DFT results

r2SCAN+D4 predicts that RhO(OH) [R3m] has a density of 6.14 g/cm³ and an energy above competing phases of 58 meV/atom.
DFT (r2SCAN) predicts that hexagonal aluminum niobium oxide AlNb₃O₆ [P6₃/mcm] has a density of 6.11 g/cm³, an energy above competing phases of 36 meV/atom and a cohesive energy of 6.71 eV/atom.
DFT (PBE) gives cubic manganese nickel aluminum hydride MnNi₆AlH [F4̄3m] a density of 7.80 g/cm³, an energy above competing phases of 24 meV/atom, a cohesive energy of 4.49 eV/atom and a states at Fermi level of 0.91 per eV per atom.
DFT (r2SCAN) gives cubic rubidium barium aluminum fluoride RbBaAlF₆ [F4̄3m] a density of 4.44 g/cm³, an energy above competing phases of 8 meV/atom and a cohesive energy of 5.14 eV/atom.
r2SCAN+U predicts that monoclinic manganese osmium oxide MnOs₂O₆ [C2/m] has a density of 8.92 g/cm³ and an energy above competing phases of -2 meV/atom.
DFT (r2SCAN) gives cubic RuIrZn₂ intermetallic [Fm3̄m] a density of 13.04 g/cm³, a cohesive energy of 4.12 eV/atom and a states at Fermi level of 1.09 per eV per atom.
DFT (r2SCAN) predicts that GdTi3Te6 [R-3] has a density of 6.07 g/cm³, an energy above competing phases of 50 meV/atom and a cohesive energy of 4.18 eV/atom.
DFT (r2SCAN) predicts that tetragonal TiNb₂Ru₃ intermetallic [P4/mmm] has a density of 9.704 g/cm³, a mean distance to the nearest neighbour of 2.695 Å, a lattice constant a of 3.072 Å, a lattice constant c of 9.736 Å and a mean distance from the Nb site to its 14 nearest neighbours of 2.913 Å.